Calculated properties

Task: estimate the r2SCAN+rVV10 result for YbIn(110) (Pm-3m) on a Mo2B(101) (I4/mcm) substrate.
Answer: ideal work of separation 3.06 J/m2, minimum distance across the interface d_min 2.60 angstrom and work function of YbIn minus that of Mo2B -0.36 eV

Task: estimate the r2SCAN+rVV10 result for WSi2(001) (I4/mmm) on a LaZn(110) (Pm-3m) substrate, coincidence cell 2.
Answer: ideal work of separation 3.21 J/m2, minimum distance across the interface d_min 2.49 angstrom and work function of WSi2 minus that of LaZn 1.47 eV

Q: What does r2SCAN+rVV10 give for F-43m CdS(110) on I4/mcm SrS2(112)?
A: The ideal work of separation is 0.989 J/m2, the minimum distance across the interface d_min is 2.63 angstrom and the interface dipole barrier is 1.40 eV.

Q: What does r2SCAN+rVV10 give for MoC(10-10) (P-6m2) on an IrO2(110) (P4_2/mnm) substrate?
A: The ideal work of separation is 2.49 J/m2, the minimum distance across the interface d_min is 1.39 angstrom and the work function of MoC minus that of IrO2 is -0.56 eV.

Task: estimate the r2SCAN+rVV10 result for P2/c ZnWO4(010) on P-3m1 La2O3(0001).
Answer: ideal work of separation 0.755 J/m2, minimum distance across the interface d_min 1.97 angstrom and interface dipole barrier 0.779 eV

Task: estimate the r2SCAN+rVV10 result for LiZn(110) (Fd-3m) on a V2B3(010) (Cmcm) substrate, coincidence cell 3.
Answer: ideal work of separation 2.92 J/m2, minimum distance across the interface d_min 2.29 angstrom and work function of LiZn minus that of V2B3 -0.353 eV

Task: estimate the r2SCAN+rVV10 result for LaRhO3(100) (Pnma) on a Bi2SiO5(110) (Cmc2_1) substrate.
Answer: ideal work of separation 1.48 J/m2, minimum distance across the interface d_min 2.17 angstrom and interface dipole barrier 0.97 eV

Task: estimate the r2SCAN+rVV10 result for Mg3P2(100) (Ia-3) on a KNdS2(10-14) (R-3m) substrate.
Answer: ideal work of separation 0.59 J/m2, minimum distance across the interface d_min 2.31 angstrom and interface dipole barrier -0.06 eV